DFT results

## chalcopyrite CuBS2
derived from a search for surface states (r2SCAN) results
bulk bandgap retention at the surface with a semilocal functional: 81 %